r2SCAN shifted to the HSE06 gap gives Mg2RuO4 (P4122) a static index of refraction (electronic only) of 2.76, an ε_inf of 7.61, a RI at 589 nm of 1.60, a long-wavelength birefringence of 0.354, a birefringence at 589 nm of 0.658 and a threshold energy for direct absorption of 1 per micrometer of 1.14 eV. HSE06 gives substitutional La on the Hf site complexed with the O vacancy in monoclinic hafnium dioxide (P21/c) (remark: shallow levels aren't counted) a most positive stable net charge of 2 e and a most negative stable charge state of -2 e. r2SCAN with HSE06's shift predicts that Si/Y-doped HfO2 glass (11 cation % Si and 6 cation % Y) (remark: a learned potential made the glass) has a calculated optical band gap E_g from the Tauc plot of 5.553 eV and a refractive index at a wavelength of 633 nm of 2.023. r2SCAN gives orthorhombic Hf3MgZn4 (Pmmm) an elastic constant C11 of 134 GPa, an elastic constant C12 of 95.0 GPa, an elastic constant C13 of 96.0 GPa, an elastic constant C22 of 195 GPa, an elastic constant C23 of 29.3 GPa and an elastic constant C33 of 191 GPa.